Q: What does r2SCAN shifted to the HSE06 gap give for ordered AgMg0.5Hg0.5Cl3 (space group R3)?
A: The refractive index at long wavelengths is 1.94, the electronic permittivity is 3.77, the refractive index at 589 nm is 2.01, the birefringence at long wavelengths is 0.046, the birefringence at 589 nm is 0.056 and the onset of direct absorption at 1 per μm is 3.19 eV.

Task: estimate the r2SCAN+U+rVV10 result for FeHfBr6 (space group C2/c).
Answer: energy above hull 0.0 meV/atom, density 5.08 g/cm³ and formation energy with spin-orbit coupling -1.301 eV/atom